DFT results

compound, theory, cell volume V [Å³], number of atoms in the cell
monoclinic sodium yttrium chloride, r²SCAN, 500.6, 20